Simulation summary

ZnCdTe2 (P3m1) was studied in r²SCAN+D3(BJ), where its unit cell volume equals 124.1 Å³, its number of formula units Z equals 1 and its volume per atom equals 31.03 Å³.

KUO3 (Pm-3m) was studied in PBE, where its unit cell volume equals 81.25 Å³ and its number of atoms in the cell equals 5.

Zn2Mg5O7 (C2/m) was studied in MACE-MPA-0 (machine-learned potential), where its unit cell volume equals 274.0 Å³, its number of atoms in the cell equals 28 and its volume per atom equals 9.785 Å³.

Within PET-OMat-S (machine-learned potential), BaAuZn2Si (I4mm) is found to have a unit cell volume (Z = 2) of 220.6 Å³.

Within GFN1-xTB (tight binding), ordered In0.8Al0.2P (R3m) is found to have a volume of the unit cell (hexagonal axes) of 762.7 Å³ and a number of atoms in the cell of 30.

Within PBEsol+U, ZnGaAlO4 (R3m) is found to have a volume of the conventional unit cell (hexagonal axes) of 217.4 Å³ and a number of atoms in the cell of 21.

Ir3MgEr2 (P4/mmm) was studied in r2SCAN, where its unit cell volume (Z = 1) equals 106.0 Å³.

GaSc3Se4Te2 (C2) was studied in r2SCAN, where its unit cell volume (20 atoms) equals 536.5 Å³.

AlAgO2 (I-42d) was studied in AM05, where its unit cell volume (16 atoms) equals 201.5 Å³ and its volume per atom equals 12.60 Å³.

Mo5Ta2 (I4/mmm) was studied in r2SCAN, where its conventional cell volume equals 227.9 Å³ and its number of atoms in the cell equals 14.

InAlP2 (P-4m2) was studied in HSE06, where its cell volume V (4 atoms) equals 91.64 Å³.

Ti5W2HfC8 (C2/m) was studied in PBE, where its cell volume equals 336.9 Å³ and its number of formula units Z equals 2.

Nb2WC2Si (P6_3/mmc) was studied in r2SCAN, where its conventional cell volume equals 152.0 Å³ and its number of atoms in the cell equals 12.

Within r2SCAN, GaNaK2H6 (Fm-3m) is found to have a unit cell volume (40 atoms) of 523.6 Å³ and a volume per atom of 13.09 Å³.

Cu2SiS3 (Imm2) was studied in PET-OMAD-S (machine-learned potential), where its volume of the conventional unit cell equals 204.8 Å³ and its number of atoms in the cell equals 12.

perovskite ZrBaS3 (Pnma) was studied in revPBE+D3, where its volume of the conventional unit cell equals 486.4 Å³, its number of formula units Z equals 4 and its volume per atom equals 24.32 Å³.